Computed values

r²SCAN run on ordered Zr4.5Ti0.5In [P4/mmm] finished: nearest neighbours (Zr–Ti) = 3.12 Å, nearest neighbours (Zr–Zr) = 3.12 Å, nearest neighbours (Zr–In) = 3.15 Å
r²SCAN+rVV10 run on Yb-Sc-Bi compound YbSc2Bi [Cmcm] finished: nearest neighbours (Sc–Bi) = 3.16 Å, nearest neighbours (Sc–Sc) = 3.17 Å, nearest neighbours (Yb–Bi) = 3.22 Å